Computed values

compound  method  remark  result
interface between Sn (100) and tungsten carbide-structured TaN (10−10)  r2SCAN+rVV10  -  work of separation 0.96 J/m²; work of adhesion (at most twice the metal's surface energy) 0.96 J/m²; contact angle 52 degrees; spacing 2.36 Å
In (101) (I4/mmm) grown on TaIrTe4 (001) (Pmn21)  r2SCAN+rVV10  -  work of separation 0.47 J/m²; shortest distance across 3.13 Å; contact potential -0.58 eV
Pnma BaCu2Se2(001) on F-43m ZnTe(110)  r2SCAN+rVV10  -  work of separation 0.494 J/m²; shortest distance across 2.48 Å; interface dipole 0.513 eV
Fd-3m Ge(111) on I-42d CaGeN2(110), fit 2  r2SCAN+rVV10  -  work of separation 1.66 J/m²; shortest distance across 1.88 Å; interface dipole 1.81 eV
TaS2 (0001) (P63/mmc) grown on LaH2 (111) (Fm-3m)  r2SCAN+rVV10  -  work of separation 2.35 J/m²; shortest distance across 2.72 Å; contact potential 3.55 eV
P-3m1 HfSe2(0001) on F-43m ScPdSb(110)  r2SCAN+rVV10  -  work of separation 0.72 J/m²; shortest distance across 2.59 Å; interface dipole 1.01 eV
CaWO4 (001) (I41/a) grown on KPrO2 (10-14) (R-3m)  r2SCAN+rVV10  -  work of separation 0.759 J/m²; shortest distance across 2.24 Å; interface dipole 1.55 eV
P4mm PbTiO3(100) on Pm-3m CsPbBr3(110)  r2SCAN+rVV10  -  work of separation 0.40 J/m²; shortest distance across 2.65 Å; interface dipole -0.45 eV
Y2SiO5 (10-1) (C2/c) grown on SnO2 (110) (P42/mnm)  r2SCAN+rVV10  -  work of separation 1.41 J/m²; shortest distance across 2.02 Å; interface dipole -0.914 eV
Na3Sb (10-10) (P63/mmc) grown on SrCaSi (001) (Pnma)  r2SCAN+rVV10  -  work of separation 0.62 J/m²; shortest distance across 3.03 Å; interface dipole -0.34 eV
HfO2 (100) (P42/nmc) grown on LiI (110) (Fm-3m)  r2SCAN+rVV10  -  work of separation 0.987 J/m²; shortest distance across 1.82 Å; interface dipole -0.702 eV
ZnSnAs2 (110) (I-42d) grown on TlSbTe2 (10-11) (R-3m)  r2SCAN+rVV10  -  work of separation 0.492 J/m²; shortest distance across 2.62 Å; interface dipole 0.420 eV
RuAs2 (101) (Pnnm) grown on Cu2CdSnTe4 (001) (I-42m)  r2SCAN+rVV10  -  work of separation 1.32 J/m²; shortest distance across 2.51 Å; interface dipole 0.05 eV
XeIF7 (001) (I4/m) grown on SrO (100) (Fm-3m)  r2SCAN+rVV10  -  work of separation 0.221 J/m²; shortest distance across 2.72 Å; interface dipole 2.56 eV
SrF2 (111) (Fm-3m) grown on CsS (101) (Immm), lattice match 4  r2SCAN+rVV10  -  work of separation 0.328 J/m²; shortest distance across 2.78 Å; interface dipole 2.28 eV
Cd (10-10) (P63/mmc) grown on Ca3WO6 (001) (P21/c)  r2SCAN+rVV10  this method failed a lab check: work of separation  work of separation 0.85 J/m²